r2SCAN+rVV10 gives Ba$_4$MnCu$_4$Ga (P2/m, no. 10) an atomic volume of 31.0 Å³/atom.
r²SCAN predicts that 6H-perovskite Ba$_3$ZnRu$_2$O$_9$ (600 K) has a third-order force as a percentage of the second-order force for classical thermal displacements of 24, a 100 × τ$_{4ph}$⁻¹/τ$_{total}$⁻¹ for heat-carrying modes of 15 and a percentage of lattice thermal conductivity from wave-like tunnelling of 30.